First-principles data

ErNaP₂S₆ in P-1 by r²SCAN (remark: 4f moments left out) => total spin moment 0.00 μB per formula unit
CeNaO₂ in I4₁/amd by r2SCAN+U => total spin moment 0.00 μB per formula unit